{"formula": "BiAsO4", "sg": "I4_1/amd", "case": "same cell size and shape as BiTaO4", "expt.": "unstrained BiAsO4 (β, I41/a): refractive index = 2.2 (at 589 nm, only one index listed)", "xc": "PBEsol", "lowest photon energy hν with α ≥ 10 μm⁻¹ [eV]": 3.074, "589 nm reflectivity [%]": 18.71, "refractive index at 589 nm": 2.524, "extinction coefficient k at 589 nm": 0.000, "refractive index at 193 nm": 2.022, "extinction coefficient k at 193 nm": 1.140}
{"formula": "alpha-quartz SiO2", "sg": "P3221", "case": "+3.6% shear strain between [11-20] and [0001]", "expt.": "unstrained SiO2 (α-quartz, P3121): refractive index = 1.5442 (at 589.2 nm)", "xc": "DD-RSH-CAM", "lowest photon energy hν with α ≥ 10 μm⁻¹ [eV]": 12.38, "589 nm reflectivity [%]": 3.163, "refractive index at 589 nm": 1.433, "extinction coefficient k at 589 nm": 0.000, "refractive index at 193 nm": 1.479, "extinction coefficient k at 193 nm": 0.000}
{"formula": "Rb5CuO2Te", "sg": "P4/mmm", "xc": "RS-DDH", "lowest photon energy hν with α ≥ 10 μm⁻¹ [eV]": 4.732, "589 nm reflectivity [%]": 7.568, "refractive index at 589 nm": 1.759, "extinction coefficient k at 589 nm": 0.000, "refractive index at 193 nm": 2.265, "extinction coefficient k at 193 nm": 0.824}
{"formula": "Bi2SeO6", "sg": "Ccce", "xc": "HSE12s", "lowest photon energy hν with α ≥ 10 μm⁻¹ [eV]": 4.717, "589 nm reflectivity [%]": 16.04, "refractive index at 589 nm": 2.336, "extinction coefficient k at 589 nm": 0.000, "refractive index at 193 nm": 2.744, "extinction coefficient k at 193 nm": 1.651}
{"formula": "SNF", "sg": "P-42_1c", "xc": "SOGGA11", "lowest photon energy hν with α ≥ 10 μm⁻¹ [eV]": 4.383, "589 nm reflectivity [%]": 10.55, "refractive index at 589 nm": 1.962, "extinction coefficient k at 589 nm": 0.000, "refractive index at 193 nm": 1.297, "extinction coefficient k at 193 nm": 1.082}
{"formula": "NiBaCl6", "sg": "R-3m", "xc": "r2SCAN", "lowest photon energy hν with α ≥ 10 μm⁻¹ [eV]": 0.988, "refractive index at 589 nm": 1.702, "refractive index at 193 nm": 1.945, "extinction coefficient k at 193 nm": 0.061}
{"formula": "TlLi2AsS4", "sg": "I-42m", "case": "(100) biaxial strain, ε = +0.5%", "xc": "HSE06", "lowest photon energy hν with α ≥ 10 μm⁻¹ [eV]": 3.713, "589 nm reflectivity [%]": 17.12, "refractive index at 589 nm": 2.411, "extinction coefficient k at 589 nm": 0.000, "refractive index at 193 nm": 2.287, "extinction coefficient k at 193 nm": 1.268}
{"formula": "ScYO4", "sg": "Cm", "xc": "LC-ωPBE", "lowest photon energy hν with α ≥ 10 μm⁻¹ [eV]": 11.76, "589 nm reflectivity [%]": 6.562, "refractive index at 589 nm": 1.689, "extinction coefficient k at 589 nm": 0.000, "refractive index at 193 nm": 1.769, "extinction coefficient k at 193 nm": 0.000}
{"formula": "In3Ga4AlAs8", "sg": "Pm", "xc": "TASK", "lowest photon energy hν with α ≥ 10 μm⁻¹ [eV]": 2.650, "589 nm reflectivity [%]": 29.20, "refractive index at 589 nm": 3.342, "extinction coefficient k at 589 nm": 0.172, "refractive index at 193 nm": 1.961, "extinction coefficient k at 193 nm": 2.704}
{"formula": "GaSb2O4Br", "sg": "P4/mmm", "case": "same cell size and shape as InSb2O4Br", "xc": "PBEsol", "lowest photon energy hν with α ≥ 10 μm⁻¹ [eV]": 2.708, "589 nm reflectivity [%]": 25.21, "refractive index at 589 nm": 3.014, "extinction coefficient k at 589 nm": 0.091, "refractive index at 193 nm": 1.384, "extinction coefficient k at 193 nm": 1.722}
{"formula": "Rb2PbCd2Se4", "sg": "C2/m", "case": "at 6 GPa", "xc": "mBJ", "lowest photon energy hν with α ≥ 10 μm⁻¹ [eV]": 3.440, "589 nm reflectivity [%]": 20.76, "refractive index at 589 nm": 2.674, "extinction coefficient k at 589 nm": 0.000, "refractive index at 193 nm": 1.978, "extinction coefficient k at 193 nm": 1.673}
{"formula": "SiC", "sg": "P3m1", "case": "[1-100] axis strained by +2%, remaining dimensions unchanged", "expt.": "unstrained SiC (α, P63mc): refractive index = 2.63", "xc": "EV93", "lowest photon energy hν with α ≥ 10 μm⁻¹ [eV]": 4.771, "589 nm reflectivity [%]": 21.57, "refractive index at 589 nm": 2.734, "extinction coefficient k at 589 nm": 0.000, "refractive index at 193 nm": 4.038, "extinction coefficient k at 193 nm": 1.752}
{"formula": "Sn4Ge6S2Te5Se3", "sg": "Pm", "xc": "optB86b-vdW", "lowest photon energy hν with α ≥ 10 μm⁻¹ [eV]": 0.860, "589 nm reflectivity [%]": 68.35, "refractive index at 589 nm": 4.474, "extinction coefficient k at 589 nm": 5.155, "refractive index at 193 nm": 1.020, "extinction coefficient k at 193 nm": 1.980}
{"formula": "LiNaK4B2P4", "sg": "Cm", "case": "P = 3 GPa", "xc": "HSE06", "lowest photon energy hν with α ≥ 10 μm⁻¹ [eV]": 3.000, "589 nm reflectivity [%]": 18.38, "refractive index at 589 nm": 2.501, "extinction coefficient k at 589 nm": 0.000, "refractive index at 193 nm": 1.906, "extinction coefficient k at 193 nm": 1.220}
{"formula": "β-BeO", "case": "(100) biaxial strain, ε = +1%", "expt.": "unstrained BeO (bromellite (wurtzite type), P63mc): refractive index = 1.719 (at 589 nm)", "xc": "DD-RSH-CAM", "lowest photon energy hν with α ≥ 10 μm⁻¹ [eV]": 11.72, "589 nm reflectivity [%]": 4.881, "refractive index at 589 nm": 1.567, "extinction coefficient k at 589 nm": 0.000, "refractive index at 193 nm": 1.629, "extinction coefficient k at 193 nm": 0.000}